Calculated properties

r²SCAN predicts that Ta₂Sr₃O₇ (I4/mmm, no. 139) has a net moment per formula unit of 0.00 μB.
PBEsol gives BeCo₃Si₄ (I4̄m2, no. 119) a total magnetic moment of 0.00 μB/formula unit.